Calculated properties

Within PET-MAD-S 1.6 (machine-learned potential), Sc2Au2Cd3 (C2/m) is found to have a unit cell volume of 288.2 Å³ and a number of atoms in the cell of 14.